monoclinic lithium protactinium chloride LiPaCl₆ in C2/m, monoclinic was studied in r²SCAN+rVV10, where its elastic modulus c11 equals 37.4 GPa, its elastic modulus c12 equals 5.9 GPa, its elastic modulus c13 equals 14.7 GPa, its elastic modulus c22 equals 21.3 GPa, its elastic modulus c23 equals 5.6 GPa and its elastic modulus c33 equals 39.6 GPa.

Within HSE, tetragonal ruthenium zinc silicide Ru₅ZnSi₄ in P4/mmm, tetragonal is found to have a theoretical bandgap of 0.00 eV.

Within r²SCAN with HSE06 band edges, AuGa on AlN(000-1) (remark: this method failed its lab check) is found to have a φ_Bn of 2.76 eV and a φ_Bp of 2.85 eV.

Within r²SCAN+U, monoclinic copper platinum tungsten oxide CuPtWO₆ in Pc, monoclinic is found to have an E_f of -1.33 eV per atom.

tetragonal Fe-Co-Rh compound Fe₅CoRh₂ in I4/mmm, tetragonal was studied in r²SCAN (remark: metallic, and in good metals electrons carry most of the heat), where its K/G equals 1.87, its longitudinal sound velocity equals 6.26 km s⁻¹, its transverse speed of sound equals 3.50 km s⁻¹, its mean sound velocity v_m equals 3.89 km s⁻¹, its Debye characteristic temperature equals 499 K and its minimum lattice thermal conductivity equals 1.4 W/m-K.

triclinic sodium aluminum fluoride Na₃AlF₇ in P1̄, triclinic was studied in r²SCAN, where its distance to the convex hull equals 57 meV atom⁻¹, its energy of cohesion equals 4.22 eV per atom and its density equals 2.94 g/cm3.

monoclinic copper zinc aluminum telluride CuZnAlTe₃ in Cm, monoclinic (temperature: 300) was studied in Boltzmann equation in PET-MAD, on a structure that the potential relaxed and DFT didn't, where its average κ_L at 300 K (MLIP, BTE) equals 10.51 W/m-K, its MLIP-BTE lattice thermal conductivity κ_L in the best-conducting direction at 300 K equals 11.00 W/m-K, its κ_L along the lowest-κ direction at 300 K (MLIP, BTE) equals 10.13 W/m-K, its κ_ph anisotropy ratio (max/min, 300 K, MLFF + BTE) equals 1.09, its average isotopically pure lattice thermal conductivity at 300 K (BTE, machine-learning potential) equals 10.77 W/m-K and its average phonon broadening relative to mode frequency at 300 K from the BTE with a machine-learning force field equals 1.12 %.

Within G0W0+BSE, monoclinic Al₂SeSCl₂ in Pm, monoclinic (ε_[010] = +2.4%, uniaxial) is found to have a binding energy E_b of the lowest-energy direct exciton of 0.547 eV, an E_opt (first bright exciton) of 5.329 eV, a reflectance R at λ = 589 nm of 11.00 % and a refractive index at 589 nm of 1.992.

Within r²SCAN, Sr2SnSe3F2 in Pnma is found to have a hole mass parallel to the c-axis of 1.2 m₀, a hole effective mass along a of 1.6 m₀ and a hole eff. mass (b direction) of 32 m₀.

Within MACE-MPA-0 (machine-learned potential), ScPtSi in I41md (remark: without LO-TO splitting) is found to have a top zone-centre optical mode of 382 1/cm.

hexagonal hafnium manganese boride HfMnB₄ in P6/mmm, hexagonal was studied in r²SCAN, where its electric field gradient (EFG) V_zz at hafnium nuclei equals 11.9 ×10²¹ V/m², its asymmetry parameter η of the Hf EFG tensor equals 0.00, its Hf quadrupolar coupling constant C_Q (absolute value) equals 969 MHz, its highest zero-field quadrupole resonance frequency of the Hf nuclei equals 208 MHz, its electric field gradient (EFG) V_zz at manganese nuclei equals 1.82 ×10²¹ V/m² and its asymmetry parameter η of the Mn EFG tensor equals 0.00.

Within HSE, triclinic lanthanum manganese nitride La₂MnN₃ in P1, triclinic is found to have a theoretical bandgap of 0.00 eV.